According to HSE06, Rb2CdZrO4 (I-4) has a unit cell volume (16 atoms) of 327.5 Å³ and a volume per atom of 20.47 Å³. At the SCAN+rVV10 level, Mo2TiSe6 (P-31m) shows a unit cell volume (9 atoms) of 188.4 Å³. At the SevenNet-0 (machine-learned potential) level, Sr2InVO6 (Fm-3m) shows a cell volume V (40 atoms) of 524.8 Å³. At the PBEsol level, GeSiSb2O (Cc) shows a unit cell volume (Z = 4) of 474.6 Å³. According to r²SCAN, Sc5Nb6N12 (R-3m) has a volume of the unit cell (hexagonal axes, Z = 3) of 742.4 Å³ and a volume per atom of 10.76 Å³. According to r²SCAN, MnNiPt6 (P4/mmm) has a conventional cell volume (8 atoms) of 117.1 Å³ and a volume per atom of 14.64 Å³. At the MACE-MPA-0 (machine-learned potential) level, CdNb2O6 (P-31m) shows a cell volume of 121.4 Å³, a number of atoms in the cell of 9 and a volume per atom of 13.49 Å³. At the r²SCAN level, Ti2Ru2Si (P-3m1) shows a unit cell volume of 417.3 Å³ and a number of atoms in the cell of 30. According to PBEsol, WPt4Cu3 (I4/mmm) has a volume of the unit cell of 220.9 Å³, a number of formula units Z of 2 and a volume per atom of 13.80 Å³. According to r²SCAN, MgZnAlO2(BO3) (Pmc2_1) has a unit cell volume of 325.4 Å³ and a number of formula units Z of 4. At the r2SCAN+rVV10 level, Y8GeTe4Se3 (R-3m) shows a volume of the conventional unit cell (hexagonal axes, 48 atoms) of 1274 Å³. According to PBE, InGa2Al2As5 (R3m) has a unit-cell volume (hexagonal axes) of 750.2 Å³ and a number of atoms in the cell of 30. According to PBEsol, TaAgCu4 (F-43m) has a volume of the conventional unit cell of 311.7 Å³ and a number of atoms in the cell of 24. According to r2SCAN+rVV10, K2Hg3Ge2Se8 (Aea2) has a volume of the unit cell (Z = 4) of 1719 Å³. According to PET-OMAD-S (machine-learned potential), SnSi4C5 (R3m) has a cell volume V (hexagonal axes) of 342.1 Å³ and a number of atoms in the cell of 30. According to PET-MAD-S 1.6 (machine-learned potential), beta-stannous telluride has a unit cell volume (8 atoms) of 260.7 Å³. According to PBE, RuNiAl2 (P4mm) has a volume of the unit cell of 154.8 Å³, a number of atoms in the cell of 12 and a volume per atom of 12.90 Å³. According to r²SCAN, NbCoNi14Cu14H16 (P4) has a unit-cell volume (Z = 1) of 370.3 Å³. According to PBEsol, SrLaFeTiSiN3 (P4/nmm) has a volume of the unit cell (16 atoms) of 232.5 Å³. According to r2SCAN+rVV10, RbKCd2Br6 (C2/c) has a unit cell volume of 1325 Å³ and a number of formula units Z of 4. At the LDA level, Be3FeCoZn3 (P-4m2) shows a volume of the unit cell of 81.29 Å³ and a number of formula units Z of 1. According to PBE+D3(BJ), Bi2Sb2Se3Te3 (Cm) has a unit cell volume (20 atoms) of 594.8 Å³. According to PBEsol, halite (common salt) has a volume of the conventional unit cell (Z = 4) of 176.4 Å³. At the r²SCAN level, V5Fe (Cmmm) shows a unit cell volume of 150.1 Å³, a number of atoms in the cell of 12 and a volume per atom of 12.51 Å³. According to r²SCAN, CsCuZrSe3 (Cmcm) has a volume of the unit cell of 649.2 Å³, a number of formula units Z of 4 and a volume per atom of 27.05 Å³. At the r²SCAN level, NiGe2Te2Se2 (R-3m) shows a conventional cell volume (hexagonal axes, Z = 3) of 503.4 Å³. At the r²SCAN level, WN (P63mc) shows a cell volume V of 47.03 Å³ and a number of atoms in the cell of 4. According to r²SCAN, high-cristobalite aluminium orthophosphate has a unit cell volume (Z = 4) of 420.2 Å³. According to PET-OMat-S (machine-learned potential), GeBiSbTe4 (I-4m2) has a unit cell volume (14 atoms) of 464.4 Å³ and a volume per atom of 33.17 Å³. At the PET-OMAD-S (machine-learned potential) level, K4AuI2Cl (Cmmm) shows a conventional cell volume of 618.6 Å³ and a number of atoms in the cell of 16. According to HSE06, NaAgPo (P4/nmm) has a cell volume of 166.3 Å³ and a number of formula units Z of 2. At the HSE06 level, CaIrPtO6 (P312) shows a cell volume (Z = 1) of 116.2 Å³ and a volume per atom of 12.91 Å³.